formula; symmetry; system; theory; remark; result
CdAg2SiTe3Se; #8; -; r2SCAN+rVV10; -; "Pugh's ratio B/G 3.38; compressional wave velocity 3.35 km s⁻¹; shear wave velocity 1.54 km s⁻¹; mean acoustic wave velocity 1.74 km s⁻¹; Debye temperature (Θ_D) 168 K; minimum lattice thermal conductivity 0.38 W/(m K)"
Ti4Ge3SiO16; P-42m; -; hybrid DFT (HSE06); -; computed bandgap 3.86 eV
AlGa2Sb3; #119; CB electrons; HSE06+SOC; -; "thermopower at 900 K for a doping level of 1e+18 cm⁻³ -597 μV K⁻¹; thermopower at 900 K for a doping level of 1e+19 cm⁻³ -408 μV K⁻¹; thermopower at 900 K for a doping level of 1e+20 cm⁻³ -220 μV K⁻¹; thermopower at 900 K for a doping level of 1e+21 cm⁻³ -92 μV K⁻¹"
Pt14TiMg; #123; -; DFT (r2SCAN); -; "R at λ = 450 nm 68 %; R at λ = 550 nm 74 %; R at λ = 633 nm 72 %; R at λ = 650 nm 72 %"
CdHoCsTe3; #63; electron trapped by its own lattice distortion; r2SCAN+rVV10; no self-trapped carrier was found; self-trapping energy 0.00 eV
Al4Ta2C5; #166; -; DFT (r2SCAN); -; difference in %R between polarizations (λ = 633 nm) 19 points
CuBiS; #1; -; DFT (r2SCAN); may be too low, without LO-TO splitting; highest phonon frequency ω_max 325 1/cm
AcLaTl2S4; #10; -; r2SCAN+rVV10; -; energy separation between the two highest valence bands 0.34 eV
ZnCaSrSbAs; #36; -; r2SCAN+rVV10 and r2SCAN; -; "electron–LO-phonon coupling constant α_e 0.698; electron polaron binding energy 16 meV; electron-polaron mass m_pol 0.37 mₑ; Fröhlich electron-phonon coupling parameter for holes 0.566; polaron binding energy E_p (holes) 13 meV; hole polaron effective mass 0.26 mₑ"
Mo2Ni3Pt3; R-3m; 1 + 1 superlattice; EAM (force field); -; incompressibility 178 GPa
AuLaBaTeSe2; #63; interstitial hydrogen atom, in the growth regime where the defect forms most readily; r2SCAN+rVV10 with HSE06 band edges; -; "E_form at the VBM (q = +1) 0.90 eV; E_form at the VBM (q = -1) 2.64 eV"
ordered InBr0.5Cl0.5; #123; 1/1 superlattice; HISS; -; hole effective mass (harmonic mean over directions) 0.288 mₑ